Computed values

1. orthorhombic Mn₅Al in No. 65, V_Mn⁰ (site 1 of 3), supercell size: 36 atoms, chemical potential limit: Mn-rich: PET-OMat-S (machine-learned potential) E_f 1.54 eV
2. CuAl2Se4 in P-42m, neutral Se vacancy, 28-atom cell, from the pure elements: MS-PBEl (remark: doubtful: it includes the strain energy of another functional's geometry) E_f 1.51 eV